Calculated properties

MEAM (force field) gives MnFe2 [Cmcm] a unit-cell volume of 143.5 Å³ and a number of formula units Z of 4.
r²SCAN gives TaNb4Fe4Si4 [I4/m, No. 87] a unit-cell volume (26 atoms) of 373.4 Å³ and a volume per atom of 14.36 Å³.
PBEsol predicts that Ru2RhAgAl6 [Amm2] has a unit-cell volume (Z = 2) of 280.4 Å³.
r²SCAN gives PaPt2Zn [R-3m, No. 166] a unit-cell volume (hexagonal axes) of 224.8 Å³ and a number of formula units Z of 3.
PBEsol gives Sn3Cd2S5 [C2/m, No. 12] a unit-cell volume of 443.9 Å³, a number of formula units Z of 2 and a volume per atom of 22.19 Å³.
r²SCAN gives CdHgZn2S4 [P3m1] a unit-cell volume of 180.4 Å³ and a number of formula units Z of 1.
PBE0 predicts that GdCd4O(BO3)3 [Cm, No. 8] has a unit-cell volume (Z = 2) of 434.9 Å³.
PET-OMAD-S (machine-learned potential) gives Nb2WMo4 [Fmm2, No. 42] a unit-cell volume (28 atoms) of 446.3 Å³ and a volume per atom of 15.94 Å³.
LDA predicts that HgInI [F-43m, No. 216] has a unit-cell volume of 420.0 Å³, a number of atoms in the cell of 12 and a volume per atom of 35.00 Å³.
PBEsol predicts that La2Sc2Ge2N [I4/mmm, No. 139] has a unit-cell volume (14 atoms) of 300.0 Å³.
r²SCAN predicts that V3Co4Ge4 [Immm, No. 71] has a unit-cell volume (Z = 2) of 282.6 Å³.
PBEsol gives La2CuAl6Si4 [R-3m, No. 166] a unit-cell volume (hexagonal axes) of 776.2 Å³ and a number of formula units Z of 3.
r2SCAN+D3(BJ) gives SrOBr [C2/m, No. 12] a unit-cell volume of 292.7 Å³, a number of atoms in the cell of 12 and a volume per atom of 24.39 Å³.
PBE gives rutile-type zirconium(IV) oxide a unit-cell volume (Z = 2) of 78.30 Å³.
N12 predicts that HfIrCuAl [Imm2, No. 44] has a unit-cell volume of 120.2 Å³, a number of formula units Z of 2 and a volume per atom of 15.02 Å³.
r²SCAN predicts that PtSi15C16 [I-42m, No. 121] has a unit-cell volume of 674.6 Å³ and a number of formula units Z of 2.